Computed values

CdIrSi3 (I4mm) by PBE => unit cell volume 168.0 Å³, number of atoms in the cell 10
PtAg₃ (P4/mmm) by SCAN+rVV10 => unit cell volume 64.67 Å³, number of formula units Z 1
Co₉PtNi₂ (P4/mmm) by PBE => unit cell volume 136.6 Å³, number of formula units Z 1, volume per atom 11.38 Å³
Mo₄SSe₄Te₃ (P3m1) by r2SCAN+rVV10 => unit cell volume 264.8 Å³, number of formula units Z 1
Zr₄Ta₄ZnAu₃ (I4mm) by SOGGA => unit cell volume 440.0 Å³, number of formula units Z 2
AlBSbAs (Pm) by r2SCAN => unit cell volume 334.1 Å³, number of atoms in the cell 16
Hf₃TaS₂Se₆ (P2/m) by rVV10 => unit cell volume 290.1 Å³, number of formula units Z 1
antiperovskite Ca₃PbO (Pm3̄m) by PET-OMAD-S (machine-learned potential) => unit cell volume 110.4 Å³, number of atoms in the cell 5, volume per atom 22.08 Å³